Formula & Symmetry & Functional & Remark & Result \\
\hline
β-K2SO4-type Tl2SeO4(101) slab & - & r2SCAN+rVV10 & perhaps lowered by a distortion & surface energy σ 0.23 J/m² \\
SnInCa2 & #225 & DFT-r2SCAN & - & DOS at E_F with SOC 0.52 per eV per atom \\
C16H17BrO4 & P21 & r2SCAN+rVV10 & - & energy offset between the first and second valence bands 0.00 eV \\
1T-PtS2 & #164 & r2SCAN+rVV10 shifted to the HSE06 gap & - & calculated excess of the optical onset over the energy gap 0.40 eV; direct absorption edge (α = 10 μm⁻¹) 2.02 eV; coefficient of direct absorption for 589 nm light 19 per μm; limiting efficiency of a 0.5-micrometre-thick solar cell based on the direct absorption spectrum 20.7 % \\